## Ag6GeO8S in I41/amd, tetragonal, O(1s) photoemission peak, reference: IrO2, in space group 136
DFT-r2SCAN results
binding energy from the Fermi level: 530.09 eV
binding energy shift: 0.09 eV
initial state part of the shift: -1.22 eV
screening part of the shift: 1.31 eV